Computed values

NiFe2Ti3(PO4)6 (P1) was studied in r2SCAN+U, where its principal component of the electric field gradient at the nickel site equals -1.05 ×10²¹ V/m², its (Vxx − Vyy)/Vzz at the Ni site equals 0.85, its abs(CQ) for Ni equals 4.09 MHz and its max. NQR freq. (Ni) equals 2.28 MHz. Within MS0, Ge2SiC (R-3m) (at 2 GPa) is found to have a density of states within about 0.2 eV of the Fermi energy of 0.160 states/eV per atom.